Computed values

Compound & Symmetry & Case & Method & Remark & Result \\
\hline
monoclinic hafnium(IV) oxide & - & Ba–Lu complex (Ba_{Hf}–Lu_{Hf}) & DFT-HSE06 & the host may rearrange around Ba_Hf–Lu_Hf(-1); the host may rearrange around Ba_Hf(0) & E_b for Ba_{Hf} (q = 0) + Lu_{Hf} (q = -1) ⇌ (Ba_{Hf}–Lu_{Hf}) (q = -1) (energy released on pairing) 0.31 eV \\
cubic Sc2O3 & Ia-3 & Al on Sc's site next to N on O's site & PBE0 & the host may rearrange around Al_Sc–N_O(+3) & E_b for Al_{Sc} (q = 0) + N_{O} (q = +3) ⇌ (Al_{Sc}–N_{O}) (q = +3) (energy released on pairing) 0.98 eV \\
indium gallium zinc oxide & #10 & Li–vacancy complex (Li_{Zn}–V_{Zn}), ordered alloy & DFT-HSE06 & the host may rearrange around Li_Zn–v_Zn(0) & E_b for E_F = E_v + E_g/2 (energy released on pairing) -0.18 eV \\
theta-aluminum(III) oxide & - & H–H complex (H_{i}–H_{i}) & DFT-r2SCAN & - & E_b for H_{i} (q = +1) + H_{i} (q = +1) ⇌ (H_{i}–H_{i}) (q = +2) (energy released on pairing) -0.44 eV; E_b for H_{i} (q = -1) + H_{i} (q = +1) ⇌ (H_{i}–H_{i}) (q = 0) (energy released on pairing) 1.42 eV; E_b for H_{i} (q = -1) + H_{i} (q = -1) ⇌ (H_{i}–H_{i}) (q = -2) (energy released on pairing) -0.10 eV \\
diamond cubic Si & Fd-3m & S on Si's site next to interstitial C & DFT-HSE06 & S_Si–C_i can rearrange into a lower defect & E_b for p-type limit, E_F = E_v (energy released on pairing) 1.14 eV \\
alpha-quartz silicon(IV) oxide & - & Mg–Zr complex (Mg_{Si}–Zr_{Si}) & DFT-r2SCAN & Mg_Si–Zr_Si(0) has rearranged away from the named sites; the host may rearrange around Mg_Si–Zr_Si(0); the host may rearrange around Mg_Si(0) & E_b for Mg_{Si} (q = 0) + Zr_{Si} (q = 0) ⇌ (Mg_{Si}–Zr_{Si}) (q = 0) (energy released on pairing) 1.76 eV \\
4H-carborundum & - & C–S complex (C_{Si}–S_{C}) & DFT-HSE06 & C_Si–S_C can rearrange into a lower defect & E_b for E_F = E_v + E_g/2 (energy released on pairing) 0.89 eV; E_b for n-type limit, E_F = E_c (energy released on pairing) 2.32 eV; E_b for neutral pair from neutral constituents (energy released on pairing) 2.32 eV \\
bixbyite In2O3 & Ia-3 & Ti on In's site next to a vacancy of O & PBE0 & - & E_b for Ti_{In} (q = +1) + V_{O} (q = +2) ⇌ (Ti_{In}–V_{O}) (q = +3) (energy released on pairing) -0.30 eV \\
diamond-cubic germanium & #227 & N–Sb complex (N_{Ge}–Sb_{Ge}) & DFT-r2SCAN & - & E_b for N_{Ge} (q = -1) + Sb_{Ge} (q = +1) ⇌ (N_{Ge}–Sb_{Ge}) (q = 0) (energy released on pairing) 1.06 eV \\
β-gallium sesquioxide & #12 & Be–N complex (Be_{Ga}–N_{O}) & PBE0 & Be_Ga–N_O(+1) is lower with its parts further apart & E_b for Be_{Ga} (q = -1) + N_{O} (q = +2) ⇌ (Be_{Ga}–N_{O}) (q = +1) (energy released on pairing) 1.24 eV \\
ordered Hf0.5Zr0.5O2 & #7 & Ta–H complex (Ta_{Hf}–H_{i}), ordered alloy & DFT-HSE06 & - & E_b for Fermi level at the host's own trapped hole's level (energy released on pairing) -0.12 eV; E_b for E_F = E_v + E_g/2 (energy released on pairing) -0.12 eV; E_b for neutral pair from neutral constituents (energy released on pairing) 2.24 eV \\
cubic yttrium sesquioxide & #206 & Ca–Zr complex (Ca_{Y}–Zr_{Y}) & DFT-HSE06 & the host may rearrange around Ca_Y(+1) & E_b for Fermi level at the host's own trapped hole's level (energy released on pairing) -0.08 eV \\